First-principles data

DFT (r2SCAN) gives V$_{2}$W$_{2}$Cr (C2/m, monoclinic) a bulk modulus K of 259 GPa.

r2SCAN+rVV10 predicts that C12H6O2Br4 (C2) has a bulk modulus K of 15 GPa.